Simulation summary

PET-OMat-S (machine-learned potential) run on Sr3Ga2As4 (space group C2/m) finished: unit cell volume (Z = 2) = 499.3 Å³
GGA-PBEsol run on AuCu2Sn (space group P-6m2) finished: unit cell volume = 69.11 Å³, number of formula units Z = 1